Simulation summary

Within r²SCAN, NiGe2 (Pnnm) is found to have a unit cell volume of 91.92 Å³, a number of formula units Z of 2 and a volume per atom of 15.32 Å³.

Li3MgZrN3 (R3m) was studied in r²SCAN, where its unit cell volume (hexagonal axes, 24 atoms) equals 242.9 Å³ and its volume per atom equals 10.12 Å³.

Within r²SCAN, Rb2LiGaF6 (Fm-3m) is found to have a unit cell volume (40 atoms) of 542.4 Å³ and a volume per atom of 13.56 Å³.

V7Cu (I4/mmm) was studied in r²SCAN, where its unit cell volume equals 209.4 Å³ and its number of formula units Z equals 2.